Simulation summary

rhombohedral Cu₃Ga₂P₄ (#166) was studied in r²SCAN+rVV10, where its unit cell volume (hexagonal axes, 54 atoms) equals 913.7 Å³.